Computed values

bixbyite-type Cr2O3, transition: Curie; r2SCAN+U fit to orders, Monte Carlo; Curie temperature T_C by total-energy mapping 55 K
CdZnCr4Se8 (#216); r2SCAN fit to orders, Monte Carlo; Curie temperature T_C by total-energy mapping 115 K
VTcF6 (#148), transition: Curie; r2SCAN+U fit to orders, Monte Carlo; Curie temperature T_C by total-energy mapping 271 K
MgMn2Cr2Se6 (#148), transition: Curie; r2SCAN fit to orders, Monte Carlo; Curie temperature T_C by total-energy mapping 184 K
CsCoCrCl6 (#216), transition: Curie; r2SCAN+U fit to orders, Monte Carlo; Curie temperature T_C by total-energy mapping 159 K